Computed values

Q: What does r2SCAN+U give for CrGeO₄ [#109]?
A: The net magnetic moment is 2.00 μB per formula unit.

Q: What does DFT-PBEsol give for O₄TaTi [#109] (remark: other calculations of this phase find no net moment)?
A: The net magnetic moment is 0.8 μB per formula unit.

Task: estimate the DFT-PBE result for Cr₆Fe₁₆Si₇ [#225] (remark: another spin order may be lower).
Answer: net magnetic moment 27.75 μB per formula unit

Task: estimate the DFT (r2SCAN) result for NbSiZr [#62].
Answer: net magnetic moment 0.00 μB per formula unit

Task: estimate the r2SCAN+rVV10 result for Hg2SO4 [P2/c].
Answer: net magnetic moment 0.00 μB per formula unit

Q: What does hybrid DFT (HSE06) give for MgO₂Rb₂ [#122]?
A: The net magnetic moment is 0.00 μB per formula unit.

Q: What does optB86b-vdW give for Cl₄FSb [#87]?
A: The net magnetic moment is 0.00 μB per formula unit.

Q: What does r2SCAN+D4 give for AlZn [#166]?
A: The net magnetic moment is 0.00 μB per formula unit.

Q: What does DFT-PBE give for HoIr₂ [#227] (remark: 4f moments left out)?
A: The net magnetic moment is 0.00 μB per formula unit.

Task: estimate the DFT (r2SCAN) result for Al₈Fe₄Th [#139] (remark: other calculations of this phase find no net moment).
Answer: net magnetic moment 6.90 μB per formula unit

Task: estimate the hybrid DFT (HSE06) result for FeMn3Pd3 [Cm] (remark: not the ground state).
Answer: net magnetic moment 16.50 μB per formula unit

Q: What does RPBE give for hexagonal niobium disilicide?
A: The net magnetic moment is 0.00 μB per formula unit.

Q: What does DFT-PBE give for FeGe₂Tc₄V [#123]?
A: The net magnetic moment is 0.00 μB per formula unit.

Q: What does r2SCAN+U give for CoF₆K₂Pd [#225]?
A: The net magnetic moment is 1.0 μB per formula unit.

Q: What does DFT (r2SCAN) give for B₄CaCo₂Fe₂ [#81]?
A: The net magnetic moment is 0.00 μB per formula unit.

Task: estimate the DFT (r2SCAN) result for Al2Cr2S5 [R-3m].
Answer: net magnetic moment 0.00 μB per formula unit

Task: estimate the hybrid DFT (HSE06) result for AlCrO₂ [#166].
Answer: net magnetic moment 0.00 μB per formula unit

Q: What does r2SCAN+rVV10 give for ZnMoTeO6 [P21212]?
A: The net magnetic moment is 0.00 μB per formula unit.

Q: What does DFT-PBE give for Fe₂Ga [#140]?
A: The net magnetic moment is 4.7 μB per formula unit.

Q: What does PBE+U give for GdRh₃Si₇ [#167]?
A: The net magnetic moment is 0.00 μB per formula unit.

Q: What does DFT-PBEsol give for CoNi₂Pd [#119] (remark: another spin order may be lower)?
A: The net magnetic moment is 3.36 μB per formula unit.

Q: What does r2SCAN+U give for ZrTiMoO6 [Pc]?
A: The net magnetic moment is 2.00 μB per formula unit.

Q: What does DFT-PBEsol give for CuMn₄Pd₃ [#123] (remark: not the ground state)?
A: The net magnetic moment is 16.92 μB per formula unit.

Q: What does r2SCAN+rVV10 give for LiBeN [Pnma]?
A: The net magnetic moment is 0.00 μB per formula unit.

Q: What does DFT (r2SCAN) give for Ba₂NbNpO₆ [#12]?
A: The net magnetic moment is 4.0 μB per formula unit.

Q: What does r2SCAN+rVV10 give for AgAs₅Si₃ [#12]?
A: The net magnetic moment is 0.00 μB per formula unit.

Q: What does DFT (r2SCAN) give for GaNi₆Si [#225]?
A: The net magnetic moment is 1.26 μB per formula unit.

Task: estimate the hybrid DFT (HSE06) result for LiAgGaAlS4 [I-4].
Answer: net magnetic moment 0.00 μB per formula unit

Q: What does r2SCAN+U give for CeI₆Na₃ [#5]?
A: The net magnetic moment is 1.0 μB per formula unit.

Q: What does r2SCAN+rVV10 give for Rh₂Se₃Si₃ [#148]?
A: The net magnetic moment is 0.00 μB per formula unit.

Task: estimate the B3LYP result for Ge₃Zr₅ [#193].
Answer: net magnetic moment 0.00 μB per formula unit

Task: estimate the DFT-PBEsol result for CuIn₂MnS₄ [#25] (remark: another spin order may be lower).
Answer: net magnetic moment 4.22 μB per formula unit